First-principles data

Y5Cu (space group P4/mmm) by r²SCAN -> elastic constant C11 90.2 GPa, elastic constant C12 15.7 GPa, elastic constant C13 34.5 GPa, elastic constant C33 55.7 GPa, elastic constant C44 33.8 GPa, elastic constant C66 16.7 GPa
Ca3Pt2Au (space group Cmmm, orthorhombic) by r²SCAN -> elastic constant C44 34.4 GPa, elastic constant C55 33.4 GPa, elastic constant C66 25.7 GPa
Sc2Pt3Zn2 (space group C2/m, monoclinic) by r²SCAN -> elastic constant C46 -3.5 GPa
La6Sb2AsSe3 (space group C2/m, monoclinic) by r2SCAN+rVV10 -> elastic constant C44 70.7 GPa, elastic constant C55 30.1 GPa, elastic constant C66 26.4 GPa, elastic constant C15 20.5 GPa, elastic constant C25 -10.4 GPa, elastic constant C35 -8.0 GPa
PdPt5 (space group Cmmm, orthorhombic) by r²SCAN -> elastic constant C44 101 GPa, elastic constant C55 97.1 GPa, elastic constant C66 2.3 GPa
phase III Na2SO4 by r²SCAN -> elastic constant C11 88.7 GPa, elastic constant C12 15.0 GPa, elastic constant C13 32.6 GPa, elastic constant C22 97.1 GPa, elastic constant C23 30.6 GPa, elastic constant C33 105 GPa
Y3Mg2Ir2PtZn (space group Amm2) by r²SCAN -> elastic constant C11 133 GPa, elastic constant C12 89.4 GPa, elastic constant C13 91.0 GPa, elastic constant C22 147 GPa, elastic constant C23 73.2 GPa, elastic constant C33 139 GPa
ScMgPtAu (space group F-43m, cubic) by r²SCAN -> elastic constant C11 155 GPa, elastic constant C12 106 GPa, elastic constant C44 55.0 GPa
Ca3Au4Zn4 (space group Immm, orthorhombic) by r²SCAN -> elastic constant C11 103 GPa, elastic constant C12 73.9 GPa, elastic constant C13 52.0 GPa, elastic constant C22 96.3 GPa, elastic constant C23 50.5 GPa, elastic constant C33 117 GPa
AuIn5S8 (space group F-43m, cubic) by r²SCAN -> elastic constant C11 92.6 GPa, elastic constant C12 68.6 GPa, elastic constant C44 33.7 GPa
Ca2Ti3O8 (space group C2/m, monoclinic) by r²SCAN -> elastic constant C44 65.1 GPa, elastic constant C55 73.2 GPa, elastic constant C66 30.6 GPa, elastic constant C15 0.0 GPa, elastic constant C25 0.9 GPa, elastic constant C35 -25.0 GPa
Sr2FeCuSn4 (space group Amm2, orthorhombic) by r²SCAN -> elastic constant C44 24.3 GPa, elastic constant C55 41.1 GPa, elastic constant C66 30.1 GPa
TiAlB4 (space group Immm) by r²SCAN -> elastic constant C44 143 GPa, elastic constant C55 156 GPa, elastic constant C66 240 GPa
La2Pd2Ga3 (space group C2/m, monoclinic) by r²SCAN -> elastic constant C46 -8.4 GPa
AgNi2RuO6 (space group R3, rhombohedral) by r2SCAN+U -> elastic constant C15 1.6 GPa
CuH3IO6·H2O (space group P2_12_12_1, orthorhombic) by r2SCAN+rVV10 -> elastic constant C44 31.6 GPa, elastic constant C55 41.9 GPa, elastic constant C66 20.5 GPa